DFT results

Task: estimate the PBEsol+DMFT result for Nb$_{2}$CuCS$_{2}$ (space group #156) (at 2.5 GPa).
Answer: electronic specific heat coefficient C$_{el}$/T 3.966 mJ/(mol K²)

Task: estimate the PBEsol+DMFT result for WPd$_{2}$Ag (space group #123) (-0.75% biaxial strain in the (001) plane).
Answer: electronic specific heat coefficient C$_{el}$/T 4.848 mJ/(mol K²)